{"compound": "TiAu4", "space_group": "I4/m, tetragonal", "method": "DFT (r2SCAN)", "total magnetic moment [μB per formula unit]": 0.00}
{"compound": "CoSbO4", "space_group": "I-4m2, tetragonal", "method": "DFT (PBEsol)", "remark": "doubtful; another spin order may be lower", "total magnetic moment [μB per formula unit]": 1.04}
{"compound": "Hf2(CN2)N2", "space_group": "P-3m1, trigonal", "method": "r2SCAN+rVV10", "total magnetic moment [μB per formula unit]": 0.00}
{"compound": "Cu2B2Te3Se", "space_group": "C2", "method": "DFT (r2SCAN)", "total magnetic moment [μB per formula unit]": 0.00}
{"compound": "Ba8Al16O31", "space_group": "P312", "method": "DFT (r2SCAN)", "total magnetic moment [μB per formula unit]": 0.00}
{"compound": "Co7Ni", "space_group": "I4/mmm", "method": "DFT (PBEsol)", "remark": "doubtful: it relaxed to a cell whose proportions differ from the given one's by over 8%; another spin order may be lower", "total magnetic moment [μB per formula unit]": 12.42}
{"compound": "La2SnO5", "space_group": "Pnma", "method": "DFT (r2SCAN)", "total magnetic moment [μB per formula unit]": 0.00}
{"compound": "fct iron platinum", "method": "DFT (PBE)", "total magnetic moment [μB per formula unit]": 3.20}
{"compound": "bismuth monotelluride", "space_group": "Pm, monoclinic", "method": "r2SCAN+rVV10", "total magnetic moment [μB per formula unit]": 0.00}
{"compound": "CrWN2", "space_group": "R-3m, rhombohedral", "method": "DFT (r2SCAN)", "total magnetic moment [μB per formula unit]": 0.3}
{"compound": "C15 LaRu2", "method": "DFT (r2SCAN)", "remark": "the magnetic order is undecided", "total magnetic moment [μB per formula unit]": 0.30}
{"compound": "Pb2AcBr2F5", "space_group": "P4/nmm, tetragonal", "method": "r2SCAN+rVV10", "total magnetic moment [μB per formula unit]": 0.00}